When C$_{4}$H$_{7}$BrINS$_{2}$ (space group Cc, #9) (at 12 GPa) is calculated with DSH, the calculated E$_{g}$ is 3.88 eV. When TbNiP$_{2}$ (space group I-4m2, #119) is calculated with r2SCAN meta-GGA, the enthalpy of formation is -1.16 eV per atom. We ran HSE06 hybrid DFT on V$_{In}$ in InSiSe$_{3}$ (space group P-31m, #162) (remark: further charges may be stable) and found that its (+3/+1) CTL above the VBM is 0.44 eV, its (+3/+1) CTL below the CBM is 1.20 eV, its (+1/-1) CTL above the VBM is 0.73 eV, its (+1/-1) CTL below the CBM is 0.91 eV, its (-1/-2) CTL above the VBM is 1.04 eV and its (-1/-2) CTL below the CBM is 0.59 eV. When Ta$_{2}$WCu (space group P4/mmm, #123) is calculated with r2SCAN meta-GGA, the ħω_p is 4.67 eV, the root-mean-square Fermi velocity is 3.74 ×10⁵ m/s, the ρ$_{0}$ × λ is 9.72 ×10⁻¹⁶ Ω m², the lowest free-carrier plasma energy is 4.40 eV, the maximum Drude plasma frequency is 5.17 eV and the ρλ along the most favorable axis is 8.55 ×10⁻¹⁶ Ω m². We ran HSE06 hybrid DFT on Ag$_{4}$InF$_{7}$ (space group P-1, #2) and found that its calculated E$_{g}$ is 1.88 eV. When Co3GeO4 (space group I-42m) is calculated with GGA-PBEsol, the density of states within about 0.2 eV of the Fermi energy is 0.439 states/eV per atom, the spin polarisation near the Fermi level is -88.76 % and the largest on-site spin moment is 2.171 μ_B. We ran GGA-PBEsol on Fe$_{2}$CoNiPd$_{4}$P$_{4}$ (space group I-42m, #121) (+4.5% shear deformation between [100] and [001]) and found that its frequency of the lowest Γ-point optical mode (negative values denote imaginary frequencies) is 67.38 cm-1. When S on N's site in Hf3O3N2 (space group Cm) (site 2a at 0.62 0 0.69) is calculated with r²SCAN with HSE06 band edges, the zero-phonon line (ZPL) for hole capture at q = -2 is 3.62 eV. When C$_{20}$H$_{16}$Br$_{2}$ (space group P-1, #2) is calculated with HSE06+D3, the maximum distance from C to its first-shell neighbors is 1.484 Å. We ran r2SCAN meta-GGA on monoclinic K3Mg2US6 (space group C2/m, monoclinic) and found that its electron effective mass m$_{e}$* at 2° from a is 6.4 m0, its electron effective mass along the b axis is 6.4 m0 and its electron effective mass at 2° from the normal to the ab plane is 12 m0. We ran r²SCAN+rVV10 on the hexagonal Hf$_{5}$Si$_{3}$(10-10)/hexagonal GaN(11-20) interface (remark: this method failed a lab check: work of separation) and found that its work of separation W$_{sep}$ is 3.11 J/m². We ran r2SCAN meta-GGA on Ba$_{4}$Hf$_{3}$TiO$_{12}$ (space group Amm2, #38) and found that its strongest infrared line wavenumber is 187 cm-1, its absolute infrared intensity of the most intense band is 4825 km/mol, its combined IR intensity of all vibrational modes is 24646 km/mol and its maximum polar-mode LO frequency ω$_{LO}$ is 728 cm-1. When Ti$_{3}$TaVO$_{11}$ (space group P2$_{1}$/m, #11) is calculated with HSE06 hybrid DFT, the calculated E$_{g}$ is 2.14 eV. When HfNi6Al (space group P4/mmm) is calculated with GGA-PBEsol, the enthalpy of formation is -0.50 eV per atom. When AgAlSn (space group F-43m) (on the lattice of PtAlSn) is calculated with r2SCAN meta-GGA (remark: without LO-TO splitting), the highest phonon wavenumber at q = 0 (without LO–TO splitting) is 221 cm-1. We ran SevenNet-l3i5 (machine-learned potential) on Pb3SnS4 (space group C2/m) and found that its frequency of the lowest Γ-point optical mode (negative values denote imaginary frequencies) is -29.95 cm-1. When RbMnF4·H2O (space group C2/c) is calculated with r²SCAN+U, the energy above the convex hull is 0.0 meV per atom and the mass per unit volume is 3.41 g/cm^3. When Ni2PdTe6 (space group P-31m) is calculated with r²SCAN+rVV10, the electronic density of states N(E$_{F}$) with SO coupling is 0.46 per eV per atom. We ran r2SCAN meta-GGA on USb$_{2}$ (space group Pnma, #62) and found that its enthalpy of formation is -0.54 eV per atom. In experiments on USb2 (P4/nmm), the formation enthalpy is -173.6 kJ/mol (298.15 K, direct reaction calorimetry). We ran mBJ on Rb2Zn2AsSb (space group P-6m2) and found that its m$_{e}$* is 0.12 m0. When V$_{3}$O$_{7}$ (space group Pmmn, #59) (at T = 600 K) is calculated with r²SCAN+U+rVV10, the median group velocity of heat-carrying phonons along the direction of highest thermal conductivity is 3.1 km s⁻¹ and the median relaxation time τ of the heat carriers in the direction of maximum thermal conductivity is 3.5 ps. We ran r2SCAN meta-GGA on Na$_{2}$CaS$_{3}$ (space group P-1, #2) and found that its calculated E$_{g}$ (direct) is 2.57 eV. When TaNiP (space group Pnma) is calculated with r2SCAN meta-GGA, the elastic stiffness constant C$_{44}$ is 117 GPa, the elastic stiffness constant C$_{55}$ is 108 GPa and the elastic stiffness constant C$_{66}$ is 128 GPa. When CoPt$_{3}$O$_{6}$ (space group Cmmm, #65) is calculated with r²SCAN+U, the EFG tensor eigenvalue V$_{zz}$ for Co is 7.97 ×10²¹ V/m², the EFG asymmetry (Co) is 0.08, the magnitude of the Co quadrupole coupling constant is 80.9 MHz and the highest zero-field quadrupole resonance frequency of the Co nuclei is 17.3 MHz.